{"formula": "ScCuS2", "sg": "P3m1", "xc": "SCAN", "unit cell volume [Å³]": 72.17, "number of formula units Z": 1}
{"formula": "Na2O", "sg": "Pnma", "xc": "optB88-vdW", "conventional cell volume (12 atoms) [Å³]": 160.8, "volume per atom [Å³]": 13.40}
{"formula": "Ag2GeTeO6", "sg": "R3", "xc": "r2SCAN+D3(BJ)-ATM", "conventional cell volume (hexagonal axes) [Å³]": 382.7, "number of atoms in the cell": 30}
{"formula": "Y4ScAg", "sg": "P4/mmm", "xc": "DFT (r2SCAN)", "volume of the unit cell (6 atoms) [Å³]": 173.4}
{"formula": "NiCu2", "sg": "Immm", "xc": "DFT (PBEsol)", "volume of the unit cell (6 atoms) [Å³]": 66.15}
{"formula": "chalcopyrite CuGaTe2", "sg": "I-42d", "xc": "MACE-MPA-0 (machine-learned potential)", "unit cell volume [Å³]": 453.5, "number of formula units Z": 4}
{"formula": "CaF2-type platinum dialuminide", "xc": "DFT-LDA", "unit cell volume (12 atoms) [Å³]": 201.1}
{"formula": "hexagonal perovskite rubidium nickel chloride", "xc": "DFT (PBE)", "unit cell volume (Z = 2) [Å³]": 260.7}
{"formula": "NiSc2GeO6", "sg": "R3", "xc": "r2SCAN+U", "volume of the conventional unit cell (hexagonal axes) [Å³]": 316.5, "number of formula units Z": 3}
{"formula": "YAlSi", "sg": "I41md", "xc": "DFT (PBEsol)", "cell volume (12 atoms) [Å³]": 237.8}
{"formula": "calcium diazenide (CaN2)", "sg": "I4/mmm", "xc": "r2SCANh", "cell volume V (6 atoms) [Å³]": 77.58, "volume per atom [Å³]": 12.93}
{"formula": "PdTa2S3Se3", "sg": "Cm", "xc": "PBE+D3(BJ)", "unit-cell volume (18 atoms) [Å³]": 360.1}
{"formula": "lithium zirconate (Li2ZrO3)", "sg": "C2/m", "xc": "DFT (r2SCAN)", "cell volume V [Å³]": 247.2, "number of atoms in the cell": 24}
{"formula": "yttrium tantalate (YTaO4)", "sg": "P2_1", "xc": "DFT (PBE)", "unit cell volume [Å³]": 145.9, "number of atoms in the cell": 12}
{"formula": "Sn", "sg": "Cmcm", "xc": "GFN1-xTB (tight binding)", "volume of the conventional unit cell [Å³]": 276.2, "number of atoms in the cell": 8}
{"formula": "Cu2S", "sg": "Fm-3m", "xc": "AM05", "cell volume [Å³]": 165.8, "number of atoms in the cell": 12, "volume per atom [Å³]": 13.82}
{"formula": "PdPb4", "sg": "Ccce", "xc": "DFT (r2SCAN)", "conventional cell volume (Z = 4) [Å³]": 555.4}
{"formula": "PdAg10Sb", "sg": "C2/m", "xc": "DFT (PBEsol)", "unit-cell volume [Å³]": 819.4, "number of atoms in the cell": 48, "volume per atom [Å³]": 17.07}
{"formula": "Zr3Ga2N2", "sg": "R-3m", "xc": "DFT (r2SCAN)", "unit cell volume (hexagonal axes) [Å³]": 323.2, "number of formula units Z": 3}
{"formula": "Ag8TeF6", "sg": "R-3", "xc": "DFT (PBEsol)", "unit cell volume (hexagonal axes) [Å³]": 694.2, "number of formula units Z": 3}
{"formula": "ZnSiPAs", "sg": "I2_12_12_1", "xc": "DFT (PBEsol)", "unit-cell volume (16 atoms) [Å³]": 319.1}
{"formula": "BiSe2", "sg": "C2/m", "xc": "r2SCAN+D3(BJ)", "unit cell volume [Å³]": 667.7, "number of atoms in the cell": 24, "volume per atom [Å³]": 27.82}
{"formula": "ordered Cd0.75Zn0.25Te", "sg": "Amm2", "xc": "AM05", "conventional cell volume (16 atoms) [Å³]": 522.5}
{"formula": "HgSnSTe", "sg": "C2/m", "xc": "SG4", "unit cell volume [Å³]": 400.2, "number of formula units Z": 4}
{"formula": "Na2HfMoO6", "sg": "P21/c", "xc": "DFT (r2SCAN)", "unit-cell volume (Z = 2) [Å³]": 235.2}
{"formula": "GeSiO4", "sg": "Cmmm", "xc": "DFT (r2SCAN)", "cell volume V [Å³]": 102.6, "number of formula units Z": 2, "volume per atom [Å³]": 8.550}
{"formula": "RbCuO", "sg": "I4/mmm", "xc": "r2SCAN+D3(BJ)", "unit cell volume (Z = 8) [Å³]": 510.2}
{"formula": "L10 PdZn", "sg": "P4/mmm", "xc": "DFT (PBE)", "unit cell volume (2 atoms) [Å³]": 28.86}
{"formula": "4H-germanium", "sg": "P6_3/mmc", "xc": "DFT (PBE)", "unit-cell volume [Å³]": 191.6, "number of atoms in the cell": 8}
{"formula": "Mg5Se4S", "sg": "R-3m", "xc": "DFT (r2SCAN)", "cell volume V (hexagonal axes) [Å³]": 597.0, "number of formula units Z": 3}
{"formula": "Ni3P", "sg": "Cmcm", "xc": "DFT (r2SCAN)", "unit cell volume [Å³]": 171.8, "number of formula units Z": 4}
{"formula": "Sc2GeTe", "sg": "P6_3/mmc", "xc": "DFT-LDA", "cell volume [Å³]": 174.8, "number of formula units Z": 2}